Computed values

Ca₂PtRhO₆ (#12) by DFT (r2SCAN) -> bulk modulus B0 173 GPa
RuAgZn₂ (#123) by DFT (r2SCAN) -> bulk modulus B0 160 GPa
ScFeNiP₂ (#119) by DFT (r2SCAN) -> bulk modulus B0 160 GPa
Ca3Zn4Ge2 (C2/m) by DFT (r2SCAN) -> bulk modulus B0 52 GPa
PbC₄O₄ (#140) by r2SCAN+rVV10 -> bulk modulus B0 69 GPa
Sc₃Ni₄Zn (#166) by DFT (r2SCAN) -> bulk modulus B0 124 GPa
La₁₀Bi₈O₂₇ (#1) by DFT (r2SCAN) -> bulk modulus B0 62 GPa
Cu8V7MoO32 (P1) by r2SCAN+U+rVV10 -> bulk modulus B0 92 GPa
In₃Se₂S₂ (#12) by PET-OMat-S (machine-learned potential) -> bulk modulus B0 38 GPa
La6Ru2Zn (C2/m) by MACE-MPA-0 (machine-learned potential) -> bulk modulus B0 34 GPa
Zr₂Pd₂Al (#15) by DFT (r2SCAN) -> bulk modulus B0 143 GPa
Ba₈AgN₂ (#12) by r2SCAN+rVV10 -> bulk modulus B0 7 GPa
BaGaAlS4 (P4/nbm) by r2SCAN+rVV10 -> bulk modulus B0 38 GPa
ScZrBi (#129) by DFT (r2SCAN) -> bulk modulus B0 81 GPa
double perovskite Ca₂CrReO₆ by r2SCAN+U -> bulk modulus B0 188 GPa
Ti₄Sn₂CN (#164) by DFT (r2SCAN) -> bulk modulus B0 143 GPa
Ir₄Zn₃Ga (#139) by DFT (r2SCAN) -> bulk modulus B0 237 GPa
NaCl-type BaO by PET-MAD, Reuss's bound at 300 K, on a structure that the potential relaxed and DFT didn't -> bulk modulus B0 71 GPa [measured: bulk modulus 66.2 GPa (6-coordinated)]
Magnéli phase V₄O₇ by r2SCAN+U -> bulk modulus B0 217 GPa
Ba₃Zr₂S₇ (#139) by r2SCAN+rVV10 -> bulk modulus B0 67 GPa
hauerite (MnS₂) (#205) by r2SCAN+D4 -> bulk modulus B0 68 GPa [measured: bulk modulus 76 GPa (hauerite, powder, isothermal, static compression)]
MnZrO₃ (#161) by DFT (r2SCAN) -> bulk modulus B0 176 GPa
Rb₂In₄O₇ (#162) by DFT (r2SCAN) -> bulk modulus B0 100 GPa
Ba₁₃Nb₁₄O₄₂ (#2) by DFT (r2SCAN) -> bulk modulus B0 187 GPa